ZnAlNOF6 (#62) by BSE on r2SCAN -> N K-edge linear dichroism 24.73 Mb, energy of the first N K-edge peak below the conduction band minimum (BSE) 8.3 eV
beta-TaON by BSE on r2SCAN -> N K-edge linear dichroism 1.30 Mb, energy of the first N K-edge peak below the conduction band minimum (BSE) -1.0 eV